First-principles data

## Ca5Ti2N6 (space group P-1, #2)
r2SCAN shifted to the HSE06 gap results
direct-transition absorption onset at α = 1 × 10⁴ cm⁻¹: 3.28 eV
computed optical absorption onset relative to Eg: 0.42 eV
direct-transition absorption onset at α = 10 × 10⁴ cm⁻¹: 3.53 eV
direct optical absorption coefficient α at λ = 589 nm: 0.00 per μm
photovoltaic efficiency limit of a 0.5 μm film from direct optical transitions: 2.3 %